Calculated properties

La3Pt2B2N3 in I4/mmm; DFT (r2SCAN) (remark: metallic, and in good metals electrons carry most of the heat); B/G 1.99; compressional wave velocity 5.43 km s⁻¹; shear wave velocity 2.98 km s⁻¹; average sound speed v_avg 3.32 km s⁻¹; T_Debye 398 K; minimum lattice thermal conductivity 1.0 W/(m·K)
Al2Ga3Zn3 in P-1, #2; DFT (r2SCAN) (remark: metallic, and in good metals electrons carry most of the heat); B/G 4.67; compressional wave velocity 3.68 km s⁻¹; shear wave velocity 1.50 km s⁻¹; average sound speed v_avg 1.70 km s⁻¹; T_Debye 200 K; minimum lattice thermal conductivity 0.58 W/(m·K)
Al5CrY in P4/mmm, #123; DFT (r2SCAN) (remark: metallic, and in good metals electrons carry most of the heat); B/G 1.27; compressional wave velocity 6.85 km s⁻¹; shear wave velocity 4.25 km s⁻¹; average sound speed v_avg 4.68 km s⁻¹; T_Debye 526 K; minimum lattice thermal conductivity 1.2 W/(m·K)
Sc2FeSnC in P4/mmm; DFT (r2SCAN) (remark: metallic, and in good metals electrons carry most of the heat); B/G 1.54; compressional wave velocity 6.11 km s⁻¹; shear wave velocity 3.60 km s⁻¹; average sound speed v_avg 3.99 km s⁻¹; T_Debye 467 K; minimum lattice thermal conductivity 1.1 W/(m·K)
VRhSi in Pnma; DFT (r2SCAN) (remark: metallic, and in good metals electrons carry most of the heat); B/G 2.02; compressional wave velocity 6.54 km s⁻¹; shear wave velocity 3.57 km s⁻¹; average sound speed v_avg 3.98 km s⁻¹; T_Debye 495 K; minimum lattice thermal conductivity 1.3 W/(m·K)
CdSrB2O5 in C2/c, #15; DFT (r2SCAN); B/G 2.53; compressional wave velocity 5.52 km s⁻¹; shear wave velocity 2.81 km s⁻¹; average sound speed v_avg 3.15 km s⁻¹; T_Debye 411 K; minimum lattice thermal conductivity 1.2 W/(m·K)
5H-AlCaSi in P-6m2, #187; DFT (r2SCAN) (remark: metallic, and in good metals electrons carry most of the heat); B/G 1.38; compressional wave velocity 6.99 km s⁻¹; shear wave velocity 4.24 km s⁻¹; average sound speed v_avg 4.69 km s⁻¹; T_Debye 496 K; minimum lattice thermal conductivity 1.1 W/(m·K)
Pd2HfSc in Fm-3m, #225; DFT (r2SCAN) (remark: metallic, and in good metals electrons carry most of the heat); B/G 3.87; compressional wave velocity 4.34 km s⁻¹; shear wave velocity 1.90 km s⁻¹; average sound speed v_avg 2.15 km s⁻¹; T_Debye 244 K; minimum lattice thermal conductivity 0.66 W/(m·K)
LaSnOS2 in P4/nmm; DFT (r2SCAN) (remark: metallic, and in good metals electrons carry most of the heat); B/G 2.08; compressional wave velocity 4.39 km s⁻¹; shear wave velocity 2.38 km s⁻¹; average sound speed v_avg 2.65 km s⁻¹; T_Debye 284 K; minimum lattice thermal conductivity 0.66 W/(m·K)
GaAcF6 in R-3m, #166; DFT (r2SCAN); B/G 2.46; compressional wave velocity 5.06 km s⁻¹; shear wave velocity 2.60 km s⁻¹; average sound speed v_avg 2.91 km s⁻¹; T_Debye 371 K; minimum lattice thermal conductivity 1.0 W/(m·K)
In6Ni5Y7Ge3 in P-6, #174; DFT (r2SCAN) (remark: metallic, and in good metals electrons carry most of the heat); B/G 1.84; compressional wave velocity 4.66 km s⁻¹; shear wave velocity 2.62 km s⁻¹; average sound speed v_avg 2.91 km s⁻¹; T_Debye 316 K; minimum lattice thermal conductivity 0.73 W/(m·K)
SrCa14Mg in P4/mmm; DFT (r2SCAN) (remark: metallic, and in good metals electrons carry most of the heat); B/G 1.96; compressional wave velocity 4.23 km s⁻¹; shear wave velocity 2.33 km s⁻¹; average sound speed v_avg 2.60 km s⁻¹; T_Debye 222 K; minimum lattice thermal conductivity 0.41 W/(m·K)
CsCeS2 in R-3m; r²SCAN+rVV10; B/G 1.79; compressional wave velocity 4.05 km s⁻¹; shear wave velocity 2.29 km s⁻¹; average sound speed v_avg 2.55 km s⁻¹; T_Debye 240 K; minimum lattice thermal conductivity 0.48 W/(m·K)
Au4TiSc in P4/mmm, #123; DFT (r2SCAN) (remark: metallic, and in good metals electrons carry most of the heat); B/G 2.96; compressional wave velocity 3.94 km s⁻¹; shear wave velocity 1.90 km s⁻¹; average sound speed v_avg 2.14 km s⁻¹; T_Debye 245 K; minimum lattice thermal conductivity 0.64 W/(m·K)
YCo4B4 in P42/n; DFT (r2SCAN) (remark: metallic, and in good metals electrons carry most of the heat); B/G 1.81; compressional wave velocity 7.57 km s⁻¹; shear wave velocity 4.27 km s⁻¹; average sound speed v_avg 4.75 km s⁻¹; T_Debye 657 K; minimum lattice thermal conductivity 1.9 W/(m·K)
Al2Au4Y3 in C2/m, #12; DFT (r2SCAN) (remark: metallic, and in good metals electrons carry most of the heat); B/G 2.47; compressional wave velocity 3.98 km s⁻¹; shear wave velocity 2.04 km s⁻¹; average sound speed v_avg 2.29 km s⁻¹; T_Debye 246 K; minimum lattice thermal conductivity 0.59 W/(m·K)